Simulation summary

According to WC, the platinum gold arsenide PtAuAs$_2$ in P$\bar{3}$m1 has a volume of the conventional unit cell of 76.33 Å³ and a number of formula units Z of 1.
According to LDA, Heusler NbRu$_2$Al has a unit cell volume of 226.0 Å³ and a number of atoms in the cell of 16.
At the r2SCAN+D3 level, Nb$_2$CAs MAX phase shows a unit cell volume (8 atoms) of 113.4 Å³.
At the mBEEF level, intermetallic Pd$_7$In in Fm$\bar{3}$m shows a unit cell volume (Z = 4) of 487.1 Å³.
According to PBEsol, 1:2 ordered perovskite barium magnesium tantalum oxide has a unit-cell volume (15 atoms) of 202.7 Å³.
At the r2SCAN+rVV10 level, Sr$_3$GeS$_4$ in Pmm2 shows a conventional cell volume of 207.3 Å³ and a number of atoms in the cell of 8.
At the SevenNet-l3i5 (machine-learned potential) level, FeCoNi in I4mm shows a unit cell volume of 65.49 Å³ and a number of atoms in the cell of 6.
At the PET-MAD-S 1.6 (machine-learned potential) level, intermetallic CsCd$_4$Bi$_3$ in P4/mmm shows a volume of the unit cell (Z = 1) of 272.4 Å³.
At the r2SCAN+rVV10 level, the samarium lutetium oxide SmLuO$_3$ in Pnma shows a conventional cell volume of 277.8 Å³ and a number of atoms in the cell of 20.
According to PET-OMat-S (machine-learned potential), intermetallic Ti$_2$CuAl in Pmmm has a cell volume V (Z = 1) of 60.80 Å³ and a volume per atom of 15.20 Å³.
According to LDA, Nb$_4$GeSiN$_2$ in P$\bar{6}$m2 has a volume of the conventional unit cell of 107.9 Å³ and a number of formula units Z of 1.
At the SCAN level, In$_4$CN$_3$ in Pm$\bar{3}$m shows a conventional cell volume of 102.9 Å³ and a number of formula units Z of 1.
According to r²SCAN, Hg$_3$SeTe$_2$ in C2 has a unit cell volume (Z = 2) of 376.2 Å³.
According to PET-OMat-S (machine-learned potential), the ruthenium iridium oxide RuIrO$_4$ in Cmmm has a volume of the conventional unit cell (Z = 2) of 129.5 Å³.
At the r²SCAN level, intermetallic Pt$_5$Sn in P$\bar{1}$ shows a cell volume of 95.82 Å³, a number of formula units Z of 1 and a volume per atom of 15.97 Å³.
At the r²SCAN level, CdZn3O4 in P-43m shows a cell volume V of 102.7 Å³ and a number of formula units Z of 1.